## K3NaO2 (#72)
HSE results
conventional cell volume: 475.0 Å³
number of formula units Z: 4

## Cd2Pb3Te5 (#12)
GGA-PBEsol results
cell volume: 610.3 Å³
number of atoms in the cell: 20
volume per atom: 30.52 Å³

## SbYbZr (#129)
r²SCAN results
volume of the conventional unit cell (6 atoms): 155.8 Å³

## Au2MgZr (#225)
r²SCAN results
unit cell volume (Z = 4): 299.5 Å³

## BiIn2LaS3Te (#6)
r²SCAN results
unit-cell volume (Z = 1): 242.6 Å³

## MgNa4O6W (#12)
r²SCAN+rVV10 results
unit cell volume: 264.5 Å³
number of atoms in the cell: 24
volume per atom: 11.02 Å³

## Y3In (P63/mmc)
r²SCAN results
volume of the unit cell (8 atoms): 233.4 Å³
volume per atom: 29.17 Å³

## H6LiPbTi (#216)
PET-OMat-S (machine-learned potential) results
unit-cell volume (36 atoms): 419.7 Å³

## Cu5In (#12)
DFT-LDA results
cell volume V: 148.5 Å³
number of formula units Z: 2
volume per atom: 12.37 Å³

## AlHfOsV (#216)
r²SCAN results
volume of the unit cell (16 atoms): 252.3 Å³

## antifluorite rubidium(I) oxide (#225)
r²SCAN results
cell volume: 312.5 Å³
number of atoms in the cell: 12
volume per atom: 26.04 Å³

## CsSSe2Sn (#2)
r²SCAN+rVV10 results
cell volume V: 319.0 Å³
number of atoms in the cell: 10